* HfMn2As2 (space group #139): PBEsol+DMFT Sommerfeld coefficient 13.600 mJ/(mol K²)
* Hf2CoN (space group Cmcm), -2.4% uniaxial strain along [010], other dimensions held: PBEsol+DMFT Sommerfeld coefficient 7.672 mJ/(mol K²)
* CaFe2Si2 (space group #139), uniaxial strain ε = +2% along [100]: PBEsol+DMFT Sommerfeld coefficient 45.670 mJ/(mol K²)
* RhIn2 (space group #69): PBEsol+DMFT Sommerfeld coefficient 3.888 mJ/(mol K²)
* WCoIr (space group Imm2): PBEsol+DMFT Sommerfeld coefficient 13.191 mJ/(mol K²)
* CrGa4 (space group #229): PBEsol+DMFT Sommerfeld coefficient 1.240 mJ/(mol K²)
* (100) LaRu2SiAs surface (space group #107), d_slab = 8.4 Å: PBEsol+DMFT Sommerfeld coefficient 4.885 mJ/(mol K²)
* Ti4Co5Al (space group #123): PBEsol+DMFT Sommerfeld coefficient 41.99 mJ/(mol K²)
* ScNiGe (space group P63mc), on the lattice of ScNiSn: PBEsol+DMFT Sommerfeld coefficient 9.972 mJ/(mol K²)
* NiRh2Al3 (space group #164): PBEsol+DMFT Sommerfeld coefficient 10.482 mJ/(mol K²)
* (100) BaFeP surface (space group #129), d_slab = 9.5 Å: PBEsol+DMFT Sommerfeld coefficient 11.544 mJ/(mol K²)
* (100) TbNiSb2 surface (space group #129), d_slab = 8.6 Å: PBEsol+DMFT Sommerfeld coefficient 8.952 mJ/(mol K²)
* SnPdTe3Se (space group #156), (0001) biaxial strain, ε = +0.75%: PBEsol+DMFT Sommerfeld coefficient 5.574 mJ/(mol K²)
* Mn3Ge (space group #194): PBEsol+DMFT Sommerfeld coefficient 77.68 mJ/(mol K²) [observed: Mn3Ge (phase not stated): Sommerfeld coefficient = 22.48 mJ/(mol K²) (single crystal, fit over 2-15 K, low-temperature specific heat)]
* Zr2CrMn2Fe (space group C2/m): PBEsol+DMFT Sommerfeld coefficient 70.14 mJ/(mol K²)
* V2AuC (space group #166): PBEsol+DMFT Sommerfeld coefficient 5.984 mJ/(mol K²)
* VW2CN2 (space group C2), at 5 GPa: PBEsol+DMFT Sommerfeld coefficient 5.922 mJ/(mol K²)
* Hf3FeRh2 (space group #123), (001) biaxial strain, ε = +1.2%: PBEsol+DMFT Sommerfeld coefficient 23.076 mJ/(mol K²)
* β-Cr2N (space group P-31m), at 16 GPa: PBEsol+DMFT Sommerfeld coefficient 11.430 mJ/(mol K²)
* ZrFe3B2 (space group #191): PBEsol+DMFT Sommerfeld coefficient 24.828 mJ/(mol K²)
* ZrMoZn4 (space group F-43m): PBEsol+DMFT Sommerfeld coefficient 5.880 mJ/(mol K²)
* Cr3Sn (space group #194): PBEsol+DMFT Sommerfeld coefficient 16.492 mJ/(mol K²)
* Mg2MnN3 (space group #2), uniaxial strain ε = -3% along [001]: PBEsol+DMFT Sommerfeld coefficient 16.290 mJ/(mol K²)
* NbW2Mo4 (space group #69): PBEsol+DMFT Sommerfeld coefficient 8.288 mJ/(mol K²)
* La2Ni4Sb2CN (space group #12): PBEsol+DMFT Sommerfeld coefficient 20.95 mJ/(mol K²)
* TiTaB2 (space group #38): PBEsol+DMFT Sommerfeld coefficient 3.940 mJ/(mol K²)
* Ni5Ag (space group #65), fixed Ni5In cell: PBEsol+DMFT Sommerfeld coefficient 152.94 mJ/(mol K²)
* TiNbAu (space group #164): PBEsol+DMFT Sommerfeld coefficient 7.356 mJ/(mol K²)
* (001) α-FeSi2 surface, d_slab = 5.1 Å: PBEsol+DMFT Sommerfeld coefficient 3.705 mJ/(mol K²)
* Nb2Pb (space group #139): PBEsol+DMFT Sommerfeld coefficient 3.501 mJ/(mol K²)
* Ta3V2CN4 (space group #187): PBEsol+DMFT Sommerfeld coefficient 10.45 mJ/(mol K²)
* D022 VPt3 (space group I4/mmm), -1% uniaxial strain along [001]: PBEsol+DMFT Sommerfeld coefficient 16.116 mJ/(mol K²)